First-principles data

orthorhombic copper germanium selenide by PET-MAD-S 1.6 (machine-learned potential) → lowest optical phonon frequency at Γ (imaginary shown as negative) 55.00 cm⁻¹
RbNa2CuS2 [I4/mmm, no. 139] by MACE-MPA-0 (machine-learned potential) → lowest optical phonon frequency at Γ (imaginary shown as negative) 19.31 cm⁻¹
BaSiN2 [I-42d, no. 122] by PBEsol+U → lowest optical phonon frequency at Γ (imaginary shown as negative) 83.58 cm⁻¹
MgCdZnSe3 [R3m, no. 160] by HSE06 → lowest optical phonon frequency at Γ (imaginary shown as negative) 37.86 cm⁻¹